We ran band alignment in G0W0 (on r²SCAN's bands) on a (0001)-oriented surface of trigonal Mg2Al2Se3S2 [P-3m1] and found that its IP (G0W0, most stable surface) is 6.16 eV and its E_vac − E_CBM (G_0W_0) is 3.08 eV.